| Formula | Symmetry | Theory | Result |
|---|---|---|---|
| Ta4WRu3 | I4/mmm | r2SCAN | unit cell volume 255.3 Å³; number of atoms in the cell 16 |
| Li2HgGeO4 | I-42m | r2SCAN | unit cell volume (Z = 2) 188.0 Å³ |